| Compound | Symmetry | Theory | Result | observed |
|---|---|---|---|---|
| Ba₃Pb₄Rh₄ | I-43m, No. 217 | r2SCAN meta-GGA | energy relative to competing phases 6 meV/atom; Fermi-level density of states 0.68 per eV per atom | - |
| AlCl₄Hg₃ | P-1, No. 2 | r2SCAN+D4 | energy relative to competing phases 5 meV/atom | - |
| TiRuB | P-62m | r2SCAN meta-GGA | energy relative to competing phases 26 meV/atom | - |
| Br₃INb | C2, No. 5 | r2SCAN+rVV10 | energy relative to competing phases 29 meV/atom | - |
| Li₂MnO₂ | I2₁2₁2₁, No. 24 | r2SCAN meta-GGA | energy relative to competing phases 35 meV/atom | - |
| CuLa₂S₅Sb | Ima2, No. 46 | r2SCAN+rVV10 | energy relative to competing phases -16 meV/atom | - |
| CaSe | P63/mmc | r2SCAN meta-GGA | energy relative to competing phases 157 meV/atom; cohesive energy 4.47 eV per atom | CaSe (Fm-3m): cohesive energy = 185 kcal/mol (six-coordinate structure) |